Li₂ThS₃ (No. 12) by r2SCAN + spin-orbit coupling => energy separation of the spin-split valence bands 0.00 meV, spin-splitting coefficient αVB 0.00 eV Å, spin-orbit-induced spin splitting in the conduction band 0.00 meV, spin-splitting coefficient α for conduction electrons 0.00 eV Å
NaIn₂F₇ (No. 65) by r2SCAN + spin-orbit coupling => energy separation of the spin-split valence bands 0.00 meV, spin-splitting coefficient αVB 0.00 eV Å, spin-orbit-induced spin splitting in the conduction band 0.00 meV, spin-splitting coefficient α for conduction electrons 0.00 eV Å
C6H10Ag2I2N2S2 (P-1) by r2SCAN + spin-orbit coupling => energy separation of the spin-split valence bands 0.00 meV, spin-splitting coefficient αVB 0.00 eV Å, spin-orbit-induced spin splitting in the conduction band 0.00 meV, spin-splitting coefficient α for conduction electrons 0.00 eV Å
NaRa₂AmO₆ (No. 225) by r2SCAN + spin-orbit coupling => energy separation of the spin-split valence bands 0.00 meV, spin-splitting coefficient αVB 0.00 eV Å, spin-orbit-induced spin splitting in the conduction band 0.00 meV, spin-splitting coefficient α for conduction electrons 0.00 eV Å
BaCO3 (Pmmn) by r2SCAN + spin-orbit coupling => energy separation of the spin-split valence bands 0.00 meV, spin-splitting coefficient αVB 0.00 eV Å, spin-orbit-induced spin splitting in the conduction band 0.00 meV, spin-splitting coefficient α for conduction electrons 0.00 eV Å
LiCaYS3 (C2/m) by r2SCAN + spin-orbit coupling => energy separation of the spin-split valence bands 0.00 meV, spin-splitting coefficient αVB 0.00 eV Å, spin-orbit-induced spin splitting in the conduction band 0.00 meV, spin-splitting coefficient α for conduction electrons 0.00 eV Å
SrZnF₄ (No. 14) by r2SCAN + spin-orbit coupling => energy separation of the spin-split valence bands 0.00 meV, spin-splitting coefficient αVB 0.00 eV Å, spin-orbit-induced spin splitting in the conduction band 0.00 meV, spin-splitting coefficient α for conduction electrons 0.00 eV Å
RbUO₃I (No. 11) by r2SCAN + spin-orbit coupling => energy separation of the spin-split valence bands 0.00 meV, spin-splitting coefficient αVB 0.00 eV Å, spin-orbit-induced spin splitting in the conduction band 0.00 meV, spin-splitting coefficient α for conduction electrons 0.00 eV Å
C6H4N2O10Zn (C2/c) by r2SCAN + spin-orbit coupling => energy separation of the spin-split valence bands 0.00 meV, spin-splitting coefficient αVB 0.00 eV Å, spin-orbit-induced spin splitting in the conduction band 0.00 meV, spin-splitting coefficient α for conduction electrons 0.00 eV Å
Ca₂ZnO₃ (No. 71) by r2SCAN + spin-orbit coupling => energy separation of the spin-split valence bands 0.00 meV, spin-splitting coefficient αVB 0.00 eV Å, spin-orbit-induced spin splitting in the conduction band 0.00 meV, spin-splitting coefficient α for conduction electrons 0.00 eV Å
Cu₂MgSn₃S₈ (No. 166) by r2SCAN + spin-orbit coupling => energy separation of the spin-split valence bands 0.00 meV, spin-splitting coefficient αVB 0.00 eV Å, spin-orbit-induced spin splitting in the conduction band 0.00 meV, spin-splitting coefficient α for conduction electrons 0.00 eV Å
Cs₄TlSbCl₁₂ (No. 141) by r2SCAN + spin-orbit coupling => energy separation of the spin-split valence bands 0.00 meV, spin-splitting coefficient αVB 0.00 eV Å, spin-orbit-induced spin splitting in the conduction band 0.00 meV, spin-splitting coefficient α for conduction electrons 0.00 eV Å